r²SCAN, from the optical spectrum run on CSbY3 (space group Cmcm, No. 63), wavelength: 633, thickness: 10 finished: Drude plasma energy ħω_p = 2.30 eV
PBE, from the optical spectrum run on SrCaPd (space group Pnma), wavelength: 633, thickness: 10 finished: Drude plasma energy ħω_p = 2.61 eV
r²SCAN, from the optical spectrum run on As5Ca2Cu6 (space group I4/mmm, No. 139) finished: Drude plasma energy ħω_p = 3.30 eV
r²SCAN, from the optical spectrum run on As3Mg5Pd4 (space group P-43m, No. 215) finished: Drude plasma energy ħω_p = 3.46 eV